Calculated properties

## Sr2ScO3Cl (P4/nmm), +1.5% [110] uniaxial strain
HSE results
calculated band gap: 5.48 eV

## HfZr12Zn3 (P4/mmm), neutral Zr vacancy (site 2 of 5), 32-atom cell, from the pure elements
optB88-vdW results
remark: doubtful: it includes the strain energy of another functional's geometry
formation energy: 1.71 eV

## KMgSb (P4/nmm), for T = 600 K
r2SCAN+rVV10 results
median speed (heat carriers along the worst direction): 1.1 km/s
median lifetime (heat carriers along the worst direction): 6.8 ps

## BaAgZrF7 (Pnma)
r2SCAN shifted to the HSE06 gap results
onset of direct absorption at 1 per μm: 6.13 eV
calculated onset above band gap: 0.53 eV
onset of direct absorption at 10 per μm: 8.04 eV
direct absorption at 589 nm: 0.00 per μm
efficiency of an ideal solar cell 0.5 μm thick by direct absorption: 0.0 %

## CsSc7Ir6Pt2Al3Te2 (Pmmm)
r²SCAN results
bulk modulus: 72 GPa

## C6H6KNaO7 (P-1), mobile holes (h⁺)
r2SCAN + spin-orbit coupling results
highest power factor over relaxation time (300 K): 17 ×10¹⁰ W/(m K² s)

## TaBeSi (P63/mmc)
r²SCAN results
magnetic moment: 0.00 μB per atom

## IrO2(100)/CuGaS2(110) Schottky contact
r2SCAN+rVV10 with HSE06 band edges results
remark: this method failed a lab check: a barrier's change between two metals on one substrate
electron barrier: 1.32 eV
hole barrier: 0.864 eV

## HfSiO4 (I41/amd), P_Si–V_Si complex
HSE results
remark: P_Si–v_Si can rearrange into a lower defect
net spin moment (charge 0): 1 μB

## TbNiGa4 (Cmcm)
r²SCAN results
unscreened plasma energy of free electrons: 4.78 eV
least unscreened plasma energy over polarisations: 3.63 eV
lowest plasmon: 14.61 eV
plasmonic quality −ε1/ε2 at 633 nm: 0.12
sunlight absorbed by an opaque piece: 36 %
daylight through a 10 nm film: 17 %

## C6H12O2 (P-1)
r2SCAN+rVV10 results
nearest neighbours (C–H): 1.09 Å
nearest neighbours (C–O): 1.22 Å

## Co3Ni3C (P-31m)
r²SCAN results
bulk modulus: 205 GPa

## Tm4GaS2 (Cmcm)
r²SCAN results
density: 8.51 g/cm³
energy above competing phases: 4 meV/atom
states at Fermi level: 0.53 per eV per atom

## Cr5Rh6Pd (Immm)
r²SCAN results
states at the Fermi level: 0.75 per eV per atom

## Si0.69Mg0.31OxNy glass (N/(N+O) = 0.25)
r2SCAN+rVV10 results
remark: a learned potential made the glass; this method failed its lab check; its conductivities tend to be low
Allen-Feldman thermal conductivity (600 K): 1.36 W/(m K)

## rhombohedral CuAlO2(01-12) on Cu2O(110)
r2SCAN+rVV10 results
work of separation: 1.13 J/m²
shortest distance across: 1.87 Å
interface dipole: -0.153 eV

## C2H5Cu2N5O5S (P21/c)
r2SCAN+rVV10 results
energy above hull: 139 meV/atom
cohesive energy: 4.43 eV/atom
density: 2.99 g/cm³

## ordered Al0.5In1.5SiS (C2)
HSE results
volume: 25.7 Å³ per atom

## Mn2Al3Si3O11(OH)3 (P21/m)
r²SCAN results
elastic constant C33: 282 GPa
elastic constant C44: 65.4 GPa
elastic constant C66: 92.9 GPa

## Y2Au3Al5 (Ibam)
r²SCAN results
interband ε2 (3 eV): 15
interband ε2 (5 eV): 7.2

## ordered ZnSe0.2Te0.8 (Cm), +1% [001] uniaxial strain
GW (G0W0 from r2SCAN) results
calculated band gap: 2.29 eV

## Pd6In5Ga (Cmmm)
r²SCAN results
states at the Fermi level: 0.28 per eV per atom

## GaNbO4 (P2/c)
HSE results
calculated smallest direct gap: 4.807 eV

## BaY2GeN4 (Cmcm), for T = 300 K
r²SCAN results
lattice thermal conductivity: 7.5 W/(m K)
isotopically pure lattice thermal conductivity: 7.6 W/(m K)
lattice thermal conductivity in 100 nm grains: 4.7 W/(m K)
lattice thermal diffusivity: 3.4 mm²/s
isochoric heat capacity: 2.18 MJ/(m³ K)
heat capacity weighted anharmonic linewidth percent of frequency: 1.7